Calculated properties

Q: What does DFT-LDA give for SnHfGe2O8 in P-1, No. 2?
A: The unit-cell volume is 126.7 Å³ and the number of formula units Z is 1.

Q: What does PET-MAD-S 1.6 (machine-learned potential) give for AlTi2C MAX phase?
A: The conventional cell volume is 111.1 Å³, the number of atoms in the cell is 8 and the volume per atom is 13.89 Å³.

Task: estimate the r2SCAN+D4 result for ZrPo2 in P-3m1, No. 164.
Answer: volume of the unit cell (3 atoms) 101.3 Å³ and volume per atom 33.76 Å³

Task: estimate the DFT (PBEsol) result for Pt2Mo3Ta3 in R32, No. 155.
Answer: unit-cell volume (hexagonal axes, 24 atoms) 385.9 Å³